DFT results

RhBaF₅ (space group P2₁2₁2₁) was studied in DFT-r2SCAN, where its 5p-projected electron count per Ba site in the occupied bands equals 6.0, its centroid of the occupied Ba 5p PDOS (E_VBM = 0) equals -10.95 eV, its 4d-projected electron count per Rh site in the occupied bands equals 7.1, its centroid of the occupied Rh 4d PDOS (E_VBM = 0) equals -1.93 eV, its 2p-projected electron count per F site in the occupied bands equals 5.6 and its centroid of the occupied F 2p PDOS (E_VBM = 0) equals -4.23 eV. Within r2SCAN+rVV10, C₆H₈NNaO₅ (space group Ima2) is found to have a ΔE_hull of 293 meV/atom, a cohesive energy (E_coh) of 4.61 eV atom⁻¹ and a D_calc of 1.56 g/cc.